Simulation summary

Task: estimate the rev-vdW-DF2 result for K4ZnAsP (space group R3m).
Answer: volume of the conventional unit cell (hexagonal axes, 21 atoms) 737.0 Å³